[r²SCAN+rVV10] Cu₄Te₄Zr (space group I-42m): phonon entropy at 50 K = 53.1 J/(mol K), phonon entropy at 100 K = 144.9 J/(mol K), phonon entropy at 200 K = 276.3 J/(mol K), phonon entropy at 298 K = 360.9 J/(mol K), phonon entropy at 600 K = 514.8 J/(mol K), phonon entropy at 1000 K = 629.1 J/(mol K)
[r²SCAN+rVV10] Nb-Si-La-O glass (cation ratio Nb:Si:La = 63:24:13) (remark: a learned potential made the glass): vibrational entropy at room temperature = 2.29 k_B per atom, zero point energy EZP = 77.0 meV per atom
[r²SCAN] Ge₂S₃Sc₆Se (space group C2/m): ΔE_hull = 21 meV per atom, crystal binding energy relative to isolated atoms = 5.31 eV/atom, total density of states (TDOS) at EF = 0.30 per eV per atom, γ_band = 8.5 mJ/(mol K²), mass per unit volume = 4.23 g/cm³
[r²SCAN] LaRh₂SbSn (space group P4/nmm): ΔE_hull = 0.0 meV per atom, crystal binding energy relative to isolated atoms = 5.03 eV/atom, total density of states (TDOS) at EF = 0.53 per eV per atom, γ_band = 6.20 mJ/(mol K²), mass per unit volume = 8.96 g/cm³, ΔEf with SOC = -0.906 eV/atom
[PBEsol+DMFT] cubic Laves phase Co₂Nb: γ = 13.818 mJ/(mol K²); vs experimental value: Sommerfeld coefficient = 18.9 mJ/(mol K²) (MgCu2 type)
[r²SCAN] Ba5Sn3 (space group I4/mcm): ΔE_hull = 16 meV per atom, crystal binding energy relative to isolated atoms = 3.27 eV/atom, total density of states (TDOS) at EF = 0.21 per eV per atom, γ_band = 3.92 mJ/(mol K²), mass per unit volume = 4.90 g/cm³, ΔEf with SOC = -0.776 eV/atom
[PBEsol+DMFT] CrInRu₂ (space group R-3m) (remark: not the ground state): γ = 31.240 mJ/(mol K²)
[r²SCAN] Rh₅Sc (space group Cmmm): ΔE_hull = 58 meV per atom, crystal binding energy relative to isolated atoms = 5.61 eV/atom, total density of states (TDOS) at EF = 1.11 per eV per atom, γ_band = 15.72 mJ/(mol K²), mass per unit volume = 10.69 g/cm³
[r²SCAN] As₄Ca₂Cu₃ (space group Ibam): ΔE_hull = 0.0 meV per atom, crystal binding energy relative to isolated atoms = 3.68 eV/atom, total density of states (TDOS) at EF = 0.21 per eV per atom, γ_band = 4.41 mJ/(mol K²), mass per unit volume = 5.61 g/cm³
[r²SCAN] AgCuSn (space group Immm): ΔE_hull = 120 meV per atom, crystal binding energy relative to isolated atoms = 3.22 eV/atom, total density of states (TDOS) at EF = 0.36 per eV per atom, γ_band = 2.52 mJ/(mol K²), mass per unit volume = 8.84 g/cm³, ΔEf with SOC = 0.122 eV/atom
[PBEsol+DMFT] CoLaSr (space group Cmcm): γ = 6.402 mJ/(mol K²)
[PBEsol+DMFT at 600 K with a fixed double counting] HfTi3C4 (space group R-3m), double counting: fixed, bands: pbesol, kelvin: 600: share of the density of states projected onto magnetic ions at the poorer gap edge in dynamical mean-field theory (0 if there is no gap or a wide band sets it) = 0.00 %, electronic heat capacity coefficient by DMFT = 2.80 mJ/(mol K²)